At the PBEsol level, Lu2 S2 Te1 (Immm, orthorhombic) shows a unit cell volume (10 atoms) of 271.8 Å³. At the r²SCAN+rVV10 level, N1 O4 P1 (P2_1/c, monoclinic) shows a unit cell volume (Z = 4) of 309.4 Å³. At the r²SCAN level, Ca1 Li2 Na2 P2 (R-3m, rhombohedral) shows a unit cell volume (hexagonal axes, 21 atoms) of 409.3 Å³ and a volume per atom of 19.49 Å³. At the PBE level, As1 I2 K1 Sr2 (P-6m2, hexagonal) shows a unit cell volume (6 atoms) of 236.7 Å³ and a volume per atom of 39.45 Å³. At the r²SCAN level, Y2Pt3CuGe4 (P-4m2) shows a unit cell volume (10 atoms) of 181.1 Å³ and a volume per atom of 18.11 Å³. According to r²SCAN, Ni1 Si1 Th1 (I4_1md, tetragonal) has a unit cell volume (12 atoms) of 232.9 Å³. At the PBE+U level, Gd1 Pt2 Si2 (P4/nmm, tetragonal) shows a unit cell volume of 176.5 Å³ and a number of formula units Z of 2. At the r²SCAN level, TaZn2Al (P4/mmm) shows a unit cell volume (Z = 1) of 59.60 Å³ and a volume per atom of 14.90 Å³. According to r²SCAN, Ba1 In8 Ir2 Rh4 Sr1 (P2/m, monoclinic) has a unit cell volume of 354.0 Å³, a number of formula units Z of 1 and a volume per atom of 22.13 Å³. At the r²SCAN level, Cd2SnSe2S2 (P1) shows a unit cell volume of 191.9 Å³ and a number of formula units Z of 1. According to r²SCAN, Ta6Pt (R-3m) has a unit cell volume (hexagonal axes) of 366.0 Å³ and a number of formula units Z of 3. According to PBEsol, AgAlTe2 (P21/c) has a unit cell volume of 462.9 Å³ and a number of atoms in the cell of 16.